First-principles data

GdScS₃ (gadolinium scandium sulfide) [Pnma, No. 62]
functional: B3LYP
formation enthalpy: -2.3 eV/atom

tetragonal HfO₂(101) with a Bi₂Te₂S(0001) overlayer
functional: r²SCAN+rVV10 with HSE06 band edges
band offset VBM(Bi₂Te₂S) − VBM(HfO₂): 2.87 eV
band offset CBM(Bi₂Te₂S) − CBM(HfO₂): -3.20 eV